Computed values

With PBEsol, with HSE06's band energies, we obtain for chalcopyrite CuAlS2 [I-42d] (carriers: electrons) a μn from full matrix elements, maximum over axes of 550 cm²/(V s), a basal-plane electron mobility (tetragonal, trigonal or hexagonal crystal) of 550 cm²/(V s), an electron mobility along [001] (tetragonal) or [0001] (trigonal or hexagonal) of 430 cm²/(V s), an electron weighted mobility μw (mobility × DOS mass^(3/2)) of 67 cm²/(V s), an electron momentum scattering time of 80 fs and an absolute value of the Seebeck coefficient S at n = 10¹⁸ cm⁻³ (n-type, same model) of 290 μV/K.